## C₁₄H₁₆CoN₆O₄S₂ (space group P-1)
r²SCAN+rVV10 results
elastic shear modulus: 7.6 GPa
elastic modulus (E): 19.5 GPa
negative ratio of transverse to axial strain: 0.29
theoretical density: 1.71 g/cm3
inverse volume compressibility: 14.4 GPa
universal anisotropy index A^U: 2.5

## C₄H₃O₂N₂I (space group P2₁)
r²SCAN+rVV10 results
C11: 31.7 GPa
C12: 21.7 GPa
C13: 6.5 GPa
C22: 26.4 GPa
C23: 10.0 GPa
C33: 19.2 GPa

## skutterudite Co₂Ge₃Te₃
r²SCAN shifted to the HSE06 gap results
theoretical offset of the absorption onset above the band gap: 0.14 eV
E_onset (direct absorption, α = 10/μm): 1.83 eV
direct-transition absorption coefficient α(589 nm): 38 per μm
ideal PCE at 0.5 μm absorber thickness (direct transitions only): 27.6 %

## SrMgPt2Sn (space group I-4m2)
r2SCAN results
Sr 4d PDOS at E_F (states/eV/Sr atom): 0.37
Pt 5d PDOS at E_F (states/eV/Pt atom): 0.28
Sn 5s PDOS at E_F (states/eV/Sn atom): 0.062
Sn 5p PDOS at E_F (states/eV/Sn atom): 0.64

## hafnium zirconate (space group P2₁), Y_Hf defect
r²SCAN with HSE06 band edges results
N_unpaired (q = +1): 0.00
N_unpaired (q = 0): 1
N_unpaired (q = -1): 0.00

## hexagonal CdSe(10-10) deposited on PbS(111)
r²SCAN+rVV10 with HSE06 band edges results
barrier height for holes going from the film to the substrate: -1.13 eV

## InAgAu₂ (space group I-4m2)
r2SCAN results
plasma energy ħω_p: 7.75 eV
root-mean-square Fermi velocity: 12.4 ×10⁵ m/s
bulk resistivity × electron mean free path: 10.4 ×10⁻¹⁶ Ω m²
ħω_p,min: 7.18 eV
Drude plasma energy (maximum over directions): 8.03 eV
resistivity × MFP along the best axis: 10.1 ×10⁻¹⁶ Ω m²

## V₂NbB₄ (0 0 1) surface (space group Immm)
r2SCAN results
γ_surf: 3.64 J/m2